Within PBEsol+DMFT at 600 K with a fixed double counting, paramagnetic, Ti3Cr2MnGe3 [Amm2] (double counting: fixed, kelvin: 600) is found to have a paramagnetic DMFT band gap of 0.0 eV, a DMFT local moment m_loc on long timescales of 2.20 μ_B and an instantaneous on-site magnetic moment m_inst (DMFT) of 2.81 μ_B.

Within r²SCAN+DMFT at 600 K with a fixed double counting, paramagnetic, tetragonal Ni6SiB [No. 123] is found to have a paramagnetic DMFT band gap of 0.0 eV, a mass enhancement m*/m from DFT+DMFT of 1.47, a max. local √⟨m_z²⟩ (DMFT) of 1.03 μ_B and a max. long-lived local moment mz (DMFT, PM phase) of 0.20 μ_B.

Within r²SCAN+DMFT at 600 K with a fixed double counting, paramagnetic, orthorhombic Y2Fe3RhGe4 [No. 72] (double counting: fixed, bands: r2scan, kelvin: 600) is found to have a paramagnetic DMFT band gap of 0.0 eV, a max. long-lived local moment mz (DMFT, PM phase) of 1.13 μ_B and a max. local √⟨m_z²⟩ (DMFT) of 2.06 μ_B.

FeCuAlGe [F-43m] (double counting: fixed, bands: pbesol, kelvin: 600) was studied in PBEsol+DMFT at 600 K with a fixed double counting, paramagnetic, where its paramagnetic DMFT band gap equals 0.0 eV, its mass enhancement m*/m from DFT+DMFT equals 2.07, its DMFT electronic specific heat coefficient per formula unit equals 16.8 mJ/(mol K²), its max. long-lived local moment mz (DMFT, PM phase) equals 0.86 μ_B and its max. local √⟨m_z²⟩ (DMFT) equals 1.79 μ_B.

Fe7Al8 [P4/mmm] (double counting: fixed, bands: pbesol, kelvin: 600) was studied in PBEsol+DMFT at 600 K with a fixed double counting, paramagnetic, where its paramagnetic DMFT band gap equals 0.0 eV, its mass enhancement m*/m from DFT+DMFT equals 1.74, its DMFT electronic specific heat coefficient per formula unit equals 83.6 mJ/(mol K²), its max. long-lived local moment mz (DMFT, PM phase) equals 0.77 μ_B and its max. local √⟨m_z²⟩ (DMFT) equals 1.77 μ_B.

trigonal Hf3V7MnAl [No. 156] (double counting: fixed, bands: r2scan, kelvin: 600) was studied in r²SCAN+DMFT at 600 K with a fixed double counting, paramagnetic, where its paramagnetic DMFT band gap equals 0.0 eV, its mass enhancement m*/m from DFT+DMFT equals 1.34, its DMFT local moment m_loc on long timescales equals 1.32 μ_B and its instantaneous on-site magnetic moment m_inst (DMFT) equals 2.65 μ_B.

rhombohedral Co3Ga2 [No. 166] (double counting: fixed, bands: pbesol, kelvin: 600) was studied in PBEsol+DMFT at 600 K with a fixed double counting, paramagnetic, where its paramagnetic DMFT band gap equals 0.0 eV, its mass enhancement m*/m from DFT+DMFT equals 2.36, its DMFT electronic specific heat coefficient per formula unit equals 56.7 mJ/(mol K²), its max. long-lived local moment mz (DMFT, PM phase) equals 0.75 μ_B and its max. local √⟨m_z²⟩ (DMFT) equals 1.54 μ_B.

cubic Fe3NiSi [No. 198] was studied in r²SCAN+DMFT at 600 K with a fixed double counting, paramagnetic, where its paramagnetic DMFT band gap equals 0.0 eV, its max. local √⟨m_z²⟩ (DMFT) equals 2.17 μ_B and its max. long-lived local moment mz (DMFT, PM phase) equals 1.37 μ_B.

La3PdAlS7 [P63] (u: 8.2, j: 0.93, double counting: following, bands: pbesol, kelvin: 600) was studied in PBEsol+DMFT at 600 K with U = 8.2 eV and J = 0.93 eV, paramagnetic, where its paramagnetic DMFT band gap equals 0.0 eV, its mass enhancement m*/m from DFT+DMFT equals 1.15, its DMFT electronic specific heat coefficient per formula unit equals 4.8 mJ/(mol K²), its max. long-lived local moment mz (DMFT, PM phase) equals 0.12 μ_B and its max. local √⟨m_z²⟩ (DMFT) equals 0.87 μ_B.

tetragonal MnVN [No. 129] (double counting: following, bands: pbesol, kelvin: 600) was studied in PBEsol+DMFT at 600 K, paramagnetic, where its paramagnetic DMFT band gap equals 0.0 eV, its mass enhancement m*/m from DFT+DMFT equals 2.02, its DMFT electronic specific heat coefficient per formula unit equals 13.7 mJ/(mol K²), its DMFT local moment m_loc on long timescales equals 1.09 μ_B and its instantaneous on-site magnetic moment m_inst (DMFT) equals 2.29 μ_B.

Within r²SCAN+DMFT at 600 K with a fixed double counting, paramagnetic, monoclinic Pr4Mn8GeSi3C4 [No. 6] (remark: 4f levels left out; 4f moments left out) is found to have a paramagnetic DMFT band gap of 0.0 eV and a DMFT local moment m_loc on long timescales of 1.41 μ_B.

tetragonal V8N [No. 136] was studied in r²SCAN+DMFT at 600 K with a fixed double counting, paramagnetic, where its paramagnetic DMFT band gap equals 0.0 eV, its mass enhancement m*/m from DFT+DMFT equals 1.25, its DMFT electronic specific heat coefficient per formula unit equals 25.1 mJ/(mol K²), its max. local √⟨m_z²⟩ (DMFT) equals 1.84 μ_B and its max. long-lived local moment mz (DMFT, PM phase) equals 0.19 μ_B.

orthorhombic Mn3Fe13 [No. 38] was studied in PBEsol+DMFT at 600 K with a fixed double counting, paramagnetic, where its paramagnetic DMFT band gap equals 0.0 eV, its max. local √⟨m_z²⟩ (DMFT) equals 3.25 μ_B and its max. long-lived local moment mz (DMFT, PM phase) equals 2.88 μ_B.

Within r²SCAN+DMFT at 600 K with a fixed double counting, paramagnetic, orthorhombic Co2PdPtGe2 [No. 38] (double counting: fixed, bands: r2scan, kelvin: 600) is found to have a paramagnetic DMFT band gap of 0.0 eV, a max. long-lived local moment mz (DMFT, PM phase) of 0.55 μ_B and a max. local √⟨m_z²⟩ (DMFT) of 1.46 μ_B.

Within r²SCAN+DMFT at 600 K with a fixed double counting, paramagnetic, orthorhombic ErNiAl4 [No. 63] (remark: 4f levels left out; 4f moments left out) is found to have a paramagnetic DMFT band gap of 0.0 eV, a mass enhancement m*/m from DFT+DMFT of 1.00, a DMFT electronic specific heat coefficient per formula unit of 3.9 mJ/(mol K²), a max. local √⟨m_z²⟩ (DMFT) of 0.91 μ_B and a max. long-lived local moment mz (DMFT, PM phase) of 0.00 μ_B.

tetragonal V4Mo3Al [No. 123] was studied in r²SCAN+DMFT at 600 K with a fixed double counting, paramagnetic, where its paramagnetic DMFT band gap equals 0.0 eV, its mass enhancement m*/m from DFT+DMFT equals 1.20, its DMFT electronic specific heat coefficient per formula unit equals 12.2 mJ/(mol K²), its max. local √⟨m_z²⟩ (DMFT) equals 1.81 μ_B and its max. long-lived local moment mz (DMFT, PM phase) equals 0.10 μ_B.

Within PBEsol+DMFT at 600 K with a fixed double counting, paramagnetic, cubic Ni9S8 [No. 225] (double counting: fixed, kelvin: 600) is found to have a paramagnetic DMFT band gap of 0.0 eV, a mass enhancement m*/m from DFT+DMFT of 1.40, a DMFT electronic specific heat coefficient per formula unit of 65.6 mJ/(mol K²), a max. long-lived local moment mz (DMFT, PM phase) of 0.30 μ_B and a max. local √⟨m_z²⟩ (DMFT) of 1.11 μ_B.

Within PBEsol+DMFT at 600 K with a fixed double counting, paramagnetic, orthorhombic Zr3Co3GaSi2 [No. 62] is found to have a paramagnetic DMFT band gap of 0.0 eV, a mass enhancement m*/m from DFT+DMFT of 1.29, a DMFT electronic specific heat coefficient per formula unit of 19.9 mJ/(mol K²), a max. local √⟨m_z²⟩ (DMFT) of 1.44 μ_B and a max. long-lived local moment mz (DMFT, PM phase) of 0.26 μ_B.

Within PBEsol+DMFT at 600 K with a fixed double counting, paramagnetic, tetragonal DyTi2Ga4 [No. 139] (remark: 4f levels left out; 4f moments left out) is found to have a paramagnetic DMFT band gap of 0.0 eV, a mass enhancement m*/m from DFT+DMFT of 1.28, a DMFT electronic specific heat coefficient per formula unit of 20.6 mJ/(mol K²), a max. local √⟨m_z²⟩ (DMFT) of 1.67 μ_B and a max. long-lived local moment mz (DMFT, PM phase) of 0.36 μ_B.

Ti6In2O [C2/m] was studied in r²SCAN+DMFT at 600 K with a fixed double counting, paramagnetic, where its paramagnetic DMFT band gap equals 0.0 eV, its mass enhancement m*/m from DFT+DMFT equals 1.31, its DMFT electronic specific heat coefficient per formula unit equals 25.3 mJ/(mol K²), its instantaneous on-site magnetic moment m_inst (DMFT) equals 1.626 μ_B and its DMFT local moment m_loc on long timescales equals 0.24 μ_B.

Within r²SCAN+DMFT at 600 K with a fixed double counting, paramagnetic, orthorhombic La2Co2Ag [No. 65] is found to have a paramagnetic DMFT band gap of 0.0 eV, a mass enhancement m*/m from DFT+DMFT of 1.42 and a DMFT local moment m_loc on long timescales of 0.34 μ_B.

hexagonal CoPdAs [No. 189] was studied in PBEsol+DMFT at 600 K with a fixed double counting, paramagnetic, where its paramagnetic DMFT band gap equals 0.0 eV, its mass enhancement m*/m from DFT+DMFT equals 1.39, its DMFT electronic specific heat coefficient per formula unit equals 3.5 mJ/(mol K²), its max. local √⟨m_z²⟩ (DMFT) equals 1.41 μ_B and its max. long-lived local moment mz (DMFT, PM phase) equals 0.19 μ_B.

Within r²SCAN+DMFT at 600 K with a fixed double counting, paramagnetic, G-phase Ta6Fe16Si7 [Fm-3m] is found to have a paramagnetic DMFT band gap of 0.0 eV, a mass enhancement m*/m from DFT+DMFT of 1.42, a DMFT electronic specific heat coefficient per formula unit of 73.3 mJ/(mol K²), an instantaneous on-site magnetic moment m_inst (DMFT) of 1.756 μ_B and a DMFT local moment m_loc on long timescales of 0.38 μ_B.

Within PBEsol+DMFT at 600 K with no U on the anions, paramagnetic, monoclinic Ni5O6 [No. 12] (double counting: following, bands: pbesol, kelvin: 600) is found to have a paramagnetic DMFT band gap of 0.0 eV, a max. long-lived local moment mz (DMFT, PM phase) of 1.66 μ_B and a max. local √⟨m_z²⟩ (DMFT) of 1.789 μ_B.